First-principles data

Compound; Space group; Method; Volume of the unit cell (10 atoms) [Å³]
Ba2BeN2; I4/mmm; PET-OMat-S (machine-learned potential); 210.3